Calculations on NaBiHf₂O₆ [No. 44] with HSE06 yield a calculated least direct gap of 4.61 eV, a density of 8.60 g/cm³ and an energy above competing phases of 40 meV/atom.
Calculations on ZrIn₃ [No. 139] with r²SCAN yield a resistivity at 300 K of a square wire 8 nm wide in r2SCAN of 34.8 μΩ cm.